## Cs<sub>2</sub>Ba<sub>2</sub>AsSb (space group P4mm), pressurized to 2 GPa
PBEsol+D3 results
calculated min. direct gap: 0.904 eV

## Mg<sub>4</sub>ZnSe<sub>5</sub> (space group R3m), (11-20) surface plane, film 6.2 angstroms in thickness
DFT-HSE06 results
calculated min. direct gap: 3.460 eV

## Rb<sub>2</sub>Au<sub>2</sub>SeTe (space group Amm2), (010) surface plane, film 14.0 angstroms in thickness
SG4 results
remark: doubtful: the cells may differ in a second way, such as a distortion that only some of them made, so their differences needn't come from the stated change
calculated min. direct gap: 1.738 eV

## Sc2GaAl2N5 (space group I-4m2)
DFT-HSE06 results
calculated min. direct gap: 3.352 eV